## CsCmO3 (No. 221)
r²SCAN results
formation energy per atom including spin-orbit coupling: -2.257 eV per atom
DOS at E_F with SOC: 0.70 per eV per atom

## CmNiPb (No. 62)
r²SCAN results
formation energy per atom including spin-orbit coupling: -0.385 eV per atom
DOS at E_F with SOC: 0.61 per eV per atom

## CmFePO (No. 129)
r²SCAN results
formation energy per atom including spin-orbit coupling: -1.945 eV per atom
DOS at E_F with SOC: 0.03 per eV per atom